First-principles data

Within LDA (VWN), a sheet of WMoS2Se2 is found to have a hole effective mass (harmonic mean over directions) of 0.520 m_0. Na₂HgO₂ (I4/mmm, no. 139) ((001) biaxial strain, ε = -3%) was studied in r²SCAN (remark: doubtful), where its hole effective mass (harmonic mean over directions) equals 1.885 m_0. Within GGA-PBEsol, 2H-AgGaO2 (P63/mmc) (remark: doubtful) is found to have a hole effective mass (harmonic mean over directions) of 1.397 m_0. Within LDA, CaMg₂Sb₂ (P3̄m1, no. 164) (external pressure of 2 GPa) is found to have a hole effective mass (harmonic mean over directions) of 0.208 m_0. Within r²SCAN, defect chalcopyrite CdGa₂Se₄ (I4̄, no. 82) ((001) biaxial strain, ε = -2%) is found to have a hole effective mass (harmonic mean over directions) of 0.340 m_0, a strain energy of 3.254 meV/atom and an avg. in-plane stress (+ = tension) of -0.929 GPa. Pb2InNbO6 (Amm2) was studied in GGA-PBE, where its hole effective mass (harmonic mean over directions) equals 0.782 m_0, its shear modulus (VRH average) equals 23.57 GPa, its Young's modulus E in the Hill approximation equals 64.04 GPa, its Voigt-Reuss-Hill Poisson ratio ν_VRH equals 0.358 and its longitudinal sound velocity v_l (polycrystalline) equals 3.681 km/s. Within GGA-PBEsol, ordered Sc₀.₅Ga₀.₅N (R3̄m, no. 166) (external pressure of 16 GPa) is found to have a hole effective mass (harmonic mean over directions) of 0.658 m_0. Within PBE+D3, ordered Ge₀.₂₅Sn₀.₇₅O₂ (C2/m, no. 12) is found to have a hole effective mass (harmonic mean over directions) of 1.486 m_0.